Crystal, Symmetry, Theory, Remark, Result
Zn2CuPd6, P4_2/mnm, r2SCAN, -, mean net atomic charge of Pd from Bader analysis -0.23 e; mean net atomic charge of Cu from Bader analysis 0.25 e; mean net atomic charge of Zn from Bader analysis 0.55 e
ZrSi, Fm-3m, r2SCAN, -, net magnetization 0.00 μB/atom
NiAgBa2Sb2, P-6m2, HSE06, -, calculated band gap 0.00 eV
Zn2HoCeAs2O2, P4mm, r2SCAN, 4f levels left out, density ρ 7.25 g/cm^3; M_tot (excl. Ho 4f) 1 μB per formula unit